crystal	space group	theory	result
Al3Cu4	R-3m, No. 166	MACE-MPA-0 (machine-learned potential)	unit cell volume (hexagonal axes) 289.0 Å³; number of atoms in the cell 21; volume per atom 13.76 Å³
AlAuScLi	F-43m, No. 216	r2SCAN	unit cell volume (16 atoms) 262.1 Å³; volume per atom 16.38 Å³
Ga3W2Ti	Cmmm, No. 65	MACE-MPA-0 (machine-learned potential)	unit cell volume (Z = 2) 187.7 Å³
W3Ta2	Fmmm, No. 69	r2SCAN	unit cell volume (Z = 4) 332.0 Å³
Sn2ZnIr2	P-4c2, No. 116	r2SCAN	unit cell volume (20 atoms) 359.4 Å³
In4NP3	P3m1, No. 156	SG4	unit cell volume (Z = 1) 181.2 Å³
Zn16Mg5Li4Se21Cl4	I-4m2, No. 119	r2SCAN	unit cell volume 2332 Å³; number of atoms in the cell 100
RhIr3Mn2Ta2	Fmmm, No. 69	PBEsol	unit cell volume 450.0 Å³; number of atoms in the cell 32; volume per atom 14.06 Å³
PtFeO4	P2/c, No. 13	r2SCAN	unit cell volume 122.0 Å³; number of atoms in the cell 12; volume per atom 10.17 Å³
Ba2SrHg3	P-3m1	PBEsol	unit cell volume (6 atoms) 196.9 Å³
Cs4Te5Se	Cm	PET-OMAD-S+D3(BJ) (machine-learned potential)	unit cell volume (20 atoms) 764.9 Å³
Pt2FeMg	Pmmm, No. 47	PET-OMat-S (machine-learned potential)	unit cell volume 59.92 Å³; number of atoms in the cell 4